First-principles data

Crystal	Symmetry	Theory	Remark	Result
Zr4B2SnGe	P-6m2	r2SCAN meta-GGA	-	unit-cell volume 148.8 Å³; number of formula units Z 1
Ca6SiGeN2	Fm-3m	DFT (PBEsol)	-	unit-cell volume 856.5 Å³; number of formula units Z 4
HgZn5STe5	P3m1	DFT (PBEsol)	-	unit-cell volume 329.4 Å³; number of atoms in the cell 12; volume per atom 27.45 Å³
PtSi2	Fm-3m	DFT (PBEsol)	-	unit-cell volume 191.7 Å³; number of atoms in the cell 12; volume per atom 15.97 Å³
VZr2TaSi4	Pmmm	PET-OMAD-S (machine-learned potential)	-	unit-cell volume (8 atoms) 126.1 Å³; volume per atom 15.76 Å³
ZrSiO4	Pmc2_1	SevenNet-0 (machine-learned potential)	-	unit-cell volume (12 atoms) 214.8 Å³
Ta4BC	P4/mbm	DFT (PBEsol)	-	unit-cell volume (24 atoms) 312.8 Å³
RhCo	P-3m1	r2SCAN meta-GGA	doubtful	unit-cell volume (Z = 3) 75.12 Å³
Ti4MoGa	P4/mcc	r2SCAN meta-GGA	-	unit-cell volume 203.0 Å³; number of formula units Z 2
Hg3MgSSe3	Pm	HSE06 hybrid DFT	-	unit-cell volume 222.2 Å³; number of formula units Z 1
TiNb2V	F-43m	OFR2	-	unit-cell volume (16 atoms) 261.0 Å³
wurtzite MgTe	-	r2SCAN meta-GGA	-	unit-cell volume 135.3 Å³; number of formula units Z 2